{"formula": "B2 MgSc", "sg": "Pm-3m", "xc": "DFT-r2SCAN", "unit cell volume (2 atoms) [Å³]": 46.58, "volume per atom [Å³]": 23.29}
{"formula": "Sc2SnC", "sg": "R-3m", "xc": "MS-PBEl", "unit cell volume (hexagonal axes, Z = 3) [Å³]": 222.6, "volume per atom [Å³]": 18.55}
{"formula": "ZrTi2In5", "sg": "I4/mmm", "xc": "DFT-PBEsol", "unit cell volume (Z = 2) [Å³]": 320.5}
{"formula": "CsPbSb", "sg": "P63mc", "xc": "LAK", "unit cell volume (Z = 2) [Å³]": 280.5}
{"formula": "HfZrNi4Al2", "sg": "P-6m2", "xc": "BLYP", "unit cell volume [Å³]": 121.4, "number of formula units Z": 1, "volume per atom [Å³]": 15.18}
{"formula": "CsAgBr2F", "sg": "I4/mmm", "xc": "DFT-r2SCAN", "unit cell volume [Å³]": 567.3, "number of atoms in the cell": 20}
{"formula": "Be2Nb", "sg": "P6/mmm", "xc": "DFT-PBEsol", "unit cell volume [Å³]": 34.26, "number of atoms in the cell": 3}
{"formula": "NaTlCl4", "sg": "I41/a", "xc": "PET-OMAD-S (machine-learned potential)", "unit cell volume [Å³]": 631.0, "number of atoms in the cell": 24}
{"formula": "RbNa2FeF6", "sg": "Fm-3m", "xc": "r2SCAN+U", "unit cell volume (40 atoms) [Å³]": 723.2}
{"formula": "NaTaO3", "sg": "R-3c", "xc": "DFT-PBEsol", "unit cell volume (hexagonal axes) [Å³]": 356.5, "number of atoms in the cell": 30}
{"formula": "Au2In2Te3Se", "sg": "P1", "xc": "DFT (LDA)", "unit cell volume [Å³]": 217.6, "number of formula units Z": 1}
{"formula": "WTaAl2", "sg": "Cmmm", "xc": "DFT-HSE06", "unit cell volume [Å³]": 126.9, "number of formula units Z": 2, "volume per atom [Å³]": 15.86}
{"formula": "Dy2PCl2", "sg": "P-3m1", "xc": "DFT-r2SCAN", "unit cell volume [Å³]": 127.4, "number of atoms in the cell": 5, "volume per atom [Å³]": 25.48}
{"formula": "InZnRhO4", "sg": "Imma", "xc": "r2SCAN+rVV10", "unit cell volume [Å³]": 328.3, "number of formula units Z": 4}
{"formula": "zinc-blende SnGe", "xc": "GFN1-xTB (tight binding)", "unit cell volume [Å³]": 226.2, "number of formula units Z": 4, "volume per atom [Å³]": 28.28}
{"formula": "V2FeBe3", "sg": "P63/mmc", "xc": "DFT-r2SCAN", "unit cell volume (Z = 2) [Å³]": 124.9}
{"formula": "HfSiO", "sg": "P4/nmm", "xc": "DFT-PBE", "unit cell volume [Å³]": 78.34, "number of formula units Z": 2}
{"formula": "TiIrSi", "sg": "Pnma", "xc": "DFT-PBEsol", "unit cell volume [Å³]": 171.5, "number of formula units Z": 4}
{"formula": "AgCuBi", "sg": "I4/mmm", "xc": "DFT-r2SCAN", "unit cell volume (12 atoms) [Å³]": 242.1}
{"formula": "Ti6Cd2Cu", "sg": "Fmmm", "xc": "DFT-r2SCAN", "unit cell volume [Å³]": 617.5, "number of formula units Z": 4}
{"formula": "InScSe2", "sg": "C2/m", "xc": "PET-MAD-S 1.6 (machine-learned potential)", "unit cell volume [Å³]": 208.6, "number of atoms in the cell": 8}
{"formula": "ordered ZrSi0.5Ge0.5O4", "sg": "Cm", "xc": "DFT-PBEsol", "unit cell volume [Å³]": 300.7, "number of atoms in the cell": 24}
{"formula": "IrRh2Pt", "sg": "I-4m2", "xc": "MS0", "unit cell volume [Å³]": 110.8, "number of atoms in the cell": 8}
{"formula": "tau-boride Ni20Al3B6", "xc": "DFT-PBE", "unit cell volume (Z = 4) [Å³]": 1146}
{"formula": "InSn3Bi", "sg": "P21/m", "xc": "r2SCAN+rVV10", "unit cell volume [Å³]": 288.1, "number of formula units Z": 2}
{"formula": "AgHf(BO3)2", "sg": "C2/c", "xc": "DFT-r2SCAN", "unit cell volume (40 atoms) [Å³]": 438.0}
{"formula": "CdMn3V4O12", "sg": "C2/m", "xc": "PBE+U", "unit cell volume [Å³]": 428.8, "number of formula units Z": 2}
{"formula": "Zr9Cr3ReC", "sg": "P63/mmc", "xc": "DFT-PBE", "unit cell volume (28 atoms) [Å³]": 513.5}
{"formula": "InGaAlSb2As", "sg": "Pm", "xc": "DFT-r2SCAN", "unit cell volume [Å³]": 346.2, "number of formula units Z": 2}
{"formula": "Ba3SrCa4Sn4", "sg": "Pm", "xc": "DFT-HSE06", "unit cell volume [Å³]": 451.5, "number of formula units Z": 1}
{"formula": "W2MnRu", "sg": "Fm-3m", "xc": "PET-OMat-S (machine-learned potential)", "unit cell volume (16 atoms) [Å³]": 231.7}
{"formula": "Ge2Al2Te5", "sg": "P-3m1", "xc": "DFT (LDA)", "unit cell volume (9 atoms) [Å³]": 235.2, "volume per atom [Å³]": 26.13}